{"compound": "Ca(NH2)2", "space_group": "P21/c", "system": "electrons", "method": "HSE06 + spin-orbit coupling", "thermoelectric power at 600 K and a carrier density of 1e+18 cm⁻³ [μV K⁻¹]": -487, "thermoelectric power at 600 K and a carrier density of 1e+19 cm⁻³ [μV K⁻¹]": -292, "thermoelectric power at 600 K and a carrier density of 1e+20 cm⁻³ [μV K⁻¹]": -120}
{"compound": "monoclinic Ba2GeTe2S2", "space_group": "P2_1/m", "system": "negative charge carriers (e⁻)", "method": "HSE06 + spin-orbit coupling", "thermoelectric power at 600 K and a carrier density of 1e+18 cm⁻³ [μV K⁻¹]": -552, "thermoelectric power at 600 K and a carrier density of 1e+19 cm⁻³ [μV K⁻¹]": -356, "thermoelectric power at 600 K and a carrier density of 1e+20 cm⁻³ [μV K⁻¹]": -177, "thermoelectric power at 600 K and a carrier density of 1e+21 cm⁻³ [μV K⁻¹]": -55}
{"compound": "tetragonal Sr3BaSb2O", "space_group": "I4mm", "system": "negative charge carriers (e⁻)", "method": "HSE06 + spin-orbit coupling", "thermoelectric power at 600 K and a carrier density of 1e+18 cm⁻³ [μV K⁻¹]": -428, "thermoelectric power at 600 K and a carrier density of 1e+19 cm⁻³ [μV K⁻¹]": -236, "thermoelectric power at 600 K and a carrier density of 1e+20 cm⁻³ [μV K⁻¹]": -87}
{"compound": "tetragonal Ga2GeSe", "space_group": "I-42d", "system": "negative charge carriers (e⁻)", "method": "HSE06 + spin-orbit coupling", "thermoelectric power at 600 K and a carrier density of 1e+18 cm⁻³ [μV K⁻¹]": -256, "thermoelectric power at 600 K and a carrier density of 1e+19 cm⁻³ [μV K⁻¹]": -116, "thermoelectric power at 600 K and a carrier density of 1e+20 cm⁻³ [μV K⁻¹]": -124}
{"compound": "Ba3SnTeS4", "space_group": "Cmcm", "system": "electrons", "method": "r2SCAN + spin-orbit coupling", "thermoelectric power at 600 K and a carrier density of 1e+18 cm⁻³ [μV K⁻¹]": -544, "thermoelectric power at 600 K and a carrier density of 1e+19 cm⁻³ [μV K⁻¹]": -348, "thermoelectric power at 600 K and a carrier density of 1e+20 cm⁻³ [μV K⁻¹]": -169, "thermoelectric power at 600 K and a carrier density of 1e+21 cm⁻³ [μV K⁻¹]": -53}
{"compound": "Ag2S", "space_group": "P212121", "system": "electrons", "method": "HSE06 + spin-orbit coupling", "thermoelectric power at 600 K and a carrier density of 1e+18 cm⁻³ [μV K⁻¹]": -107, "thermoelectric power at 600 K and a carrier density of 1e+19 cm⁻³ [μV K⁻¹]": -133, "thermoelectric power at 600 K and a carrier density of 1e+20 cm⁻³ [μV K⁻¹]": -52}
{"compound": "tetragonal Pt2SeS", "space_group": "P-4m2", "system": "hole transport", "method": "HSE06 + spin-orbit coupling", "thermoelectric power at 600 K and a carrier density of 1e+18 cm⁻³ [μV K⁻¹]": 717, "thermoelectric power at 600 K and a carrier density of 1e+19 cm⁻³ [μV K⁻¹]": 520, "thermoelectric power at 600 K and a carrier density of 1e+20 cm⁻³ [μV K⁻¹]": 330, "thermoelectric power at 600 K and a carrier density of 1e+21 cm⁻³ [μV K⁻¹]": 160}
{"compound": "orthorhombic MgP2", "space_group": "Cmce", "system": "hole transport", "method": "HSE06 + spin-orbit coupling", "thermoelectric power at 600 K and a carrier density of 1e+18 cm⁻³ [μV K⁻¹]": 555, "thermoelectric power at 600 K and a carrier density of 1e+19 cm⁻³ [μV K⁻¹]": 358, "thermoelectric power at 600 K and a carrier density of 1e+20 cm⁻³ [μV K⁻¹]": 178, "thermoelectric power at 600 K and a carrier density of 1e+21 cm⁻³ [μV K⁻¹]": 75}